Simulation summary

Crystal, Space group, System, Method, Remark, (+/0) CTL above the VBM [eV], (+/0) CTL below the CBM [eV]
wurtzite AlN, P63mc, O on N's site next to interstitial N, HSE, the host may rearrange around O_N–N_i(+1), 1.75, 3.85